- Ba2WPN5 [Pnma]: PET-MAD, harmonic, at constant volume, on a structure that the potential relaxed and DFT didn't harmonic heat capacity at 298 K by a learned potential 164.7 J/(mol K)
- La2MnSb4 [P-4m2]: r²SCAN, harmonic, at constant volume harmonic phonon specific heat C_ph at 298 K using the r2SCAN functional 170.1 J/(mol K)
- La3NiGe2 [Pnma]: PBEsol+DMFT at 600 K with a fixed double counting share of the density of states projected onto magnetic ions at the poorer gap edge in dynamical mean-field theory (0 if there is no gap or a wide band sets it) 0.00 %, electronic heat capacity coefficient by DMFT 16.14 mJ/(mol K²)
- Y3Mg3Pd2Au [P-62m]: r2SCAN convex hull distance ΔE_hull 8 meV atom⁻¹, atomisation energy per atom 3.93 eV/atom, density of states at the Fermi energy 0.81 per eV per atom, band value of the electronic specific heat coefficient 17.19 mJ/(mol K²), D_calc 6.30 g/cc, formation energy with SOC -0.704 eV/atom
- B2 RuAl: r2SCAN linear CTE α_avg (300 K) 7.673 ×10⁻⁶ K⁻¹, Grüneisen parameter at 300 K 1.815, isobaric heat capacity C_p at T = 300 K 45.78 J/(mol K), third-law entropy at 298.15 K 50.18 J/(mol K)
- Hf2Co6B [Fm-3m]: PBEsol+DMFT electronic specific heat coefficient 33.894 mJ/(mol K²)
- Ag2TeO4 [C2/m]: r2SCAN convex hull distance ΔE_hull 44 meV atom⁻¹, atomisation energy per atom 3.40 eV/atom, density of states at the Fermi energy 0.05 per eV per atom, band value of the electronic specific heat coefficient 0.91 mJ/(mol K²), D_calc 7.16 g/cc, formation energy with SOC -0.624 eV/atom
- CaSn2Sb2 [R-3m]: r²SCAN+rVV10 convex hull distance ΔE_hull 0.0 meV atom⁻¹, atomisation energy per atom 3.41 eV/atom, density of states at the Fermi energy 0.06 per eV per atom, band value of the electronic specific heat coefficient 0.70 mJ/(mol K²), D_calc 5.69 g/cc, formation energy with SOC -0.462 eV/atom
- Ba2Sc2O5 [P4/mmm]: r2SCAN vibrational contribution to the entropy at 50 K 22.5 J/(mol K), vibrational contribution to the entropy at 100 K 68.4 J/(mol K), vibrational contribution to the entropy at 200 K 156.6 J/(mol K), vibrational contribution to the entropy at 298 K 225.9 J/(mol K), vibrational contribution to the entropy at 600 K 368.1 J/(mol K), vibrational contribution to the entropy at 1000 K 478.8 J/(mol K)
- amorphous Ga36In32Zn32 oxide: r²SCAN+rVV10 (remark: a learned potential made the glass) vibrational entropy at 300 K 2.62 k_B per atom, energy of zero-point motion 63.2 meV atom⁻¹
- Zr4ZnInC2 [P-6m2]: r2SCAN convex hull distance ΔE_hull 67 meV atom⁻¹, atomisation energy per atom 5.93 eV/atom, density of states at the Fermi energy 0.65 per eV per atom, band value of the electronic specific heat coefficient 12.24 mJ/(mol K²), D_calc 6.66 g/cc
- AuScSnTe3 [Cmcm]: r²SCAN+rVV10 convex hull distance ΔE_hull 88 meV atom⁻¹, atomisation energy per atom 3.79 eV/atom, density of states at the Fermi energy 0.10 per eV per atom, band value of the electronic specific heat coefficient 1.44 mJ/(mol K²), D_calc 7.37 g/cc, formation energy with SOC -0.616 eV/atom
- BaPtZn2P [I4mm]: r2SCAN convex hull distance ΔE_hull 100 meV atom⁻¹, atomisation energy per atom 3.55 eV/atom, density of states at the Fermi energy 0.31 per eV per atom, band value of the electronic specific heat coefficient 3.65 mJ/(mol K²), D_calc 8.06 g/cc, formation energy with SOC -0.730 eV/atom
- Sr2AgZn4In3 [P-4m2]: r2SCAN convex hull distance ΔE_hull 74 meV atom⁻¹, atomisation energy per atom 2.27 eV/atom, density of states at the Fermi energy 0.48 per eV per atom, band value of the electronic specific heat coefficient 11.3 mJ/(mol K²), D_calc 6.33 g/cc
- ordered NiTe0.5Se0.5 [Amm2]: r2SCAN convex hull distance ΔE_hull 118 meV atom⁻¹, atomisation energy per atom 3.68 eV/atom, density of states at the Fermi energy 0.52 per eV per atom, band value of the electronic specific heat coefficient 2.44 mJ/(mol K²), D_calc 7.49 g/cc, formation energy with SOC -0.151 eV/atom
- Ti2RuRh9 [P4/mmm]: r2SCAN convex hull distance ΔE_hull 16 meV atom⁻¹, atomisation energy per atom 5.83 eV/atom, density of states at the Fermi energy 0.72 per eV per atom, band value of the electronic specific heat coefficient 20.5 mJ/(mol K²), D_calc 11.21 g/cc